triclinic Mg4ZrN4 (space group P-1), point defect C_N, 2i position, fractional coordinates 0.5, 0.8, 0.9 / HSE / transition level above valence band (+1/0) 0.57 eV / transition level below conduction band (+1/0) 1.84 eV / transition level above valence band (0/-1) 1.17 eV / transition level below conduction band (0/-1) 1.23 eV
Hf2SeS3 (space group P-3m1), electrons / r2SCAN+SOC (remark: The undoped crystal's own electrons and holes change the coefficient by 10 μV/K or more up to 10¹⁸ per cm³ at 900 K, and the second set's often at heavier doping and lower temperature too. Those values hang on the gap, and on giving electrons and holes the same relaxation time. r2SCAN usually makes a gap too narrow. HSE06 gives these bands a gap of 1.44 eV) / highest power factor over relaxation time (300 K) 15 ×10¹⁰ W/(m K² s) / highest power factor over relaxation time (600 K) 48 ×10¹⁰ W/(m K² s) / highest power factor over relaxation time (900 K) 82 ×10¹⁰ W/(m K² s)
tetragonal IrPt4 (space group I4/m), uniaxial [110] strain of +2% / MS-PBEl / density of states within about 0.2 eV of the Fermi level 1.454 states/eV per atom / energy relative to the unstrained cell 4.420 meV/atom / uniaxial stress, positive in tension 4.487 GPa
Cu3Rh2Pt (space group P3m1) / r²SCAN / energy of formation 0.03 eV/atom
orthorhombic ordered Zr2Al0.25In0.75 (space group Imm2) / GGA-PBEsol / density of states within about 0.4 eV of the Fermi level 0.985 states/eV per atom / shear modulus (Hill average) 51.30 GPa / Young's modulus (Hill average) 133.0 GPa / highest zone-centre vibration of the computed cell 279.0 cm⁻¹ / energy of mixing from Zr2In and Zr2Al in the P63/mmc structure 2.578 meV/atom / Poisson's ratio (Hill average) 0.296
monoclinic Ti5Bi2 (space group C2/m) / r²SCAN / plasma frequency 1.65 eV / rms Fermi velocity 1.53 ×10⁵ m/s / resistivity times mean free path 30.3 ×10⁻¹⁶ Ω m² / lowest plasma frequency 1.48 eV / highest plasma frequency 1.86 eV / resistivity times mean free path along best axis 23.8 ×10⁻¹⁶ Ω m²
tetragonal CaAu2F8 (space group P4/mcc) / r²SCAN / vibrational free energy (50 K) 50 meV/atom / vibrational free energy (100 K) 47 meV/atom / vibrational free energy (200 K) 31 meV/atom / vibrational free energy (298 K) 7 meV/atom / vibrational free energy (600 K) -107 meV/atom / vibrational free energy (1000 K) -314 meV/atom
hexagonal Zr3CoAl3Ge2 (space group P-62m) / r²SCAN / magnetisation 0.12 T / spin polarisation at Fermi level -10 %
trigonal BaLaZn2Ge2 (space group P-3m1) / r²SCAN / plasma frequency 2.28 eV / rms Fermi velocity 2.99 ×10⁵ m/s / resistivity times mean free path 31.0 ×10⁻¹⁶ Ω m² / lowest plasma frequency 0.92 eV / highest plasma frequency 2.72 eV / resistivity times mean free path along best axis 22.6 ×10⁻¹⁶ Ω m²
orthorhombic NaMgSF (space group Pnma) / r²SCAN / density 2.35 g/cm³ / energy above competing phases 76 meV/atom / cohesive energy 3.93 eV/atom
tetragonal Pd5AuGe(001) surface (space group P4/mmm), PdAu-terminated, with 2 Pd beneath / r²SCAN / work function 5.25 eV
trigonal Ce2NpO6 (space group P-3m1) / r2SCAN+U / magnetisation 0.29 T
orthorhombic Mg3Se2S (space group Immm), at 300 kelvin / r²SCAN / frequency below which heat is carried (50%) 53 cm-1 / frequency below which heat is carried (90%) 142 cm-1
TaW7 (space group Immm) / WC / density of states within about 0.2 eV of the Fermi level 0.375 states/eV per atom
InGaZnO4 (space group P2/m), N on O's site next to Sn on Ga's site, an ordered alloy / HSE / binding energy (positive if they attract) (Fermi level at mid-gap) 0.19 eV / binding energy (positive if they attract) (Fermi level at the conduction band's bottom) 0.81 eV / binding energy (positive if they attract) (between neutral defects) 1.68 eV
MgV2O6 (space group Amm2) / r²SCAN / highest phonon frequency 1106 cm-1 / highest longitudinal phonon frequency at gamma 1106 cm-1 / mean phonon frequency 419 cm-1 / Debye temperature of the mean phonon frequency 805 K / widest phonon gap 198 cm-1 / zero point energy 78.0 meV/atom
HfSe3 on GaS / HSE06 with r2SCAN's spin-orbit shift / calculated lower sheet's gap 3.30 eV / calculated upper sheet's gap 1.05 eV
monolayer ZrSe3 on In(101) / r2SCAN+rVV10 (remark: the sheet didn't stay whole) / unrelaxed work of separation 1.020 J/m² / spacing 2.93 Å / work function of the contact 3.938 eV / change of vacuum level on adding the sheet 1.016 eV
rhombohedral Ge6SnSe8 (space group R-3), nanosheet, number of layers: 1 / SOGGA / surface electron affinity 4.66 eV
monoclinic CsRbMgBr4 (space group P21/m) / HSE / calculated least direct gap 5.35 eV / calculated band gap with spin-orbit coupling 5.28 eV
rhombohedral CdZnSn2O6 (space group R3) / GGA-PBEsol (remark: without LO-TO splitting) / top optical phonon 602 cm-1
monoclinic KPbCoCl5 (space group C2/c) / r2SCAN+U+rVV10 / hole mass (at 4° from c) 1.0 m_e / hole mass (along b) 7.2 m_e / hole mass (at 4° from the normal to the bc plane) 16 m_e
Ca2Nb3O8 (space group C2/m) / HSE / calculated least direct gap 1.37 eV
Na3PuSb2Se6 (space group C2/m) / r2SCAN+rVV10 / mean electron mass 38.00 m_e
AgCu3O2 (space group R-3m) / r²SCAN / calculated band gap 0.92 eV
monoclinic Sc6SnP2S3 (space group C2/m) / r²SCAN / resistivity times mean free path along worst axis 28.2 ×10⁻¹⁶ Ω m²
monoclinic Y4Bi2SbAs (space group P2/m) / r2SCAN+rVV10 / resistivity times mean free path along worst axis 88.1 ×10⁻¹⁶ Ω m²
Li4ThSe4 (space group C2/m) / r²SCAN / hole mass (at 10° from [10−1]) 0.72 m_e / hole mass (along b) 1.6 m_e / hole mass (at 10° from [101]) 2.8 m_e
monoclinic C4H12O3P2 (space group C2/c) / r2SCAN+rVV10 / elastic constant (C46) -1.1 GPa
Ba2ZnTeO6 (space group R-3m) / r2SCAN+rVV10 with independent particles and HSE06's gap, where absorption reaches 1 per μm (remark: by direct transitions alone, 0.68 eV above the indirect gap) / photon energy at which absorption reaches 1 per μm 4.61 eV
monoclinic C11H11ClFeSi (space group Cc) / r2SCAN+rVV10 / quadrupole coupling size (Cl) 34.4 MHz / highest NQR line (Cl) 17.2 MHz
tetragonal Pd5PbSb (space group P4/mmm) / r²SCAN / density 11.42 g/cm³ / mean distance to the nearest neighbour 2.718 Å / lattice constant a 4.086 Å / lattice constant c 7.501 Å / mean distance from the Pb site to its 12 nearest neighbours 2.899 Å